monoclinic Cs2SrGeO4 (space group P2_1/c), temperature: 300 by Boltzmann equation in PET-MAD, on a structure that the potential relaxed and DFT didn't → off-diagonal share of the lattice thermal conductivity at 300 K in an MLIP-based BTE calculation 34.39 %, four-phonon scattering rate normalized to the total rate for heat-carrying phonons at 300 K (BTE with MLP force constants) 10.7 %, κ-weighted median phonon MFP (MLIP, BTE, 300 K) 10.1 nm, κ_lat (a axis, 300 K, MLIP-BTE) 0.74 W/(m·K), κ_lat along the b axis at 300 K from the phonon Boltzmann equation with a machine-learned potential 0.74 W/(m·K), κL along c at 300 K (MLIP-BTE) 0.80 W/(m·K)